DFT results

r2SCAN+rVV10 with HSE06 band edges gives the Si2CN4(100)/PbSe(110) heterojunction a valence-band offset (Si2CN4 minus PbSe) of -2.02 eV. r2SCAN+rVV10 predicts that Nb2NiTe6 [C2/m, monoclinic] has a DOS at EF of 0.27 per eV per atom. r²SCAN gives La5RhGa2 [Pbam, orthorhombic] an average La Bader charge of 1.08 e, an average Rh Bader charge of -1.97 e and an average Ga Bader charge of -1.72 e. r²SCAN gives FePdPtZn [I-4m2, tetragonal] a magnetic moment at the Fe site of 3.42 μ_B, a magnetic moment at the Pd site of 0.24 μ_B and a magnetic moment at the Pt site of 0.30 μ_B.